First-principles data

Ni3BeSi4 (space group R-3m) by r²SCAN → magnetic moment 0.00 μB per formula unit
monoclinic Mg3Te2S (space group Cc, No. 9) by r2SCAN+rVV10 → magnetic moment 0.00 μB per formula unit
tetragonal Ta2MnCo5B2 (space group P4/mbm, No. 127) by GGA-PBE → M_tot per f.u. 4.60 Bohr magnetons
hexagonal W3Ni3Si2P (space group P-62m, No. 189) by r²SCAN → total magnetic moment 0.00 μB per formula unit
PbMnO3 (space group R-3) by r²SCAN → magnetic moment 0.00 μB/formula unit
monoclinic Co2CuAl3 (space group C2/m, No. 12) by GGA-PBEsol → M_tot per f.u. 0.33 Bohr magnetons
tetragonal CaRhCoP2 (space group I-4m2, No. 119) by r2SCAN+rVV10 (remark: other calculations of this phase find no net moment) → magnetic moment 1.19 μB/formula unit
orthorhombic Re2IrB6 (space group Pmmn, No. 59) by r²SCAN → magnetic moment 0.00 μB/formula unit
hexagonal BaAlGe (space group P6_3/mmc, No. 194) by r²SCAN → total magnetic moment 0.00 μB per formula unit
tetragonal CoO (space group P4_2/mmc, No. 131) by HSE → total magnetic moment per formula unit 0.43 μB
TaMoIr2Co4 (space group Cmmm) by GGA-PBEsol (remark: another spin order may be lower) → total magnetic moment per formula unit 0.61 μB
tetragonal Fe5ZnGa2 (space group I4/mmm, No. 139) by r²SCAN → magnetic moment 12.49 μB/formula unit
2H-BaCoO3 (space group P63/mmc) by r²SCAN (remark: the magnetic order is undecided) → magnetic moment 1.0 μB/formula unit
orthorhombic Mn2Zr2O7 (space group Ima2, No. 46) by r²SCAN (remark: another spin order may be lower) → magnetic moment per formula unit 8.00 μB
cubic PrAlO3 by r²SCAN (remark: 4f moments left out) → magnetic moment 0.00 μB/formula unit
monoclinic Li2Fe3O5 (space group C2/m, No. 12) by r2SCAN+U → M_tot per f.u. 0.00 Bohr magnetons
Nb4Co7Ge6 (space group Im-3m) by GGA-PBE (remark: another spin order may be lower) → net magnetic moment 4.67 μB/formula unit
trigonal Pd2TeO6 (space group P312, No. 149) by HSE → magnetic moment per formula unit 0.00 μB
monoclinic BaRh(PO4)2 (space group C2/m, No. 12) by r²SCAN → magnetic moment per formula unit 1.00 μB
CePtP (space group P63/mmc) by r²SCAN → net magnetic moment 1.01 μB per formula unit
Zr3NiIn2 (space group P-3m1) by r²SCAN (remark: another spin order may be lower) → total magnetic moment per formula unit 0.64 μB
monoclinic CuAl3O5 (space group P2_1/m, No. 11) by r²SCAN → total magnetic moment 0.00 μB/formula unit
tetragonal CaYRh (space group I4mm, No. 107) by r2SCAN+rVV10 → total magnetic moment 0.1 μB per formula unit
hexagonal Ti5Sb (space group P-62m, No. 189) by r²SCAN → total spin moment per formula unit 0.04 μB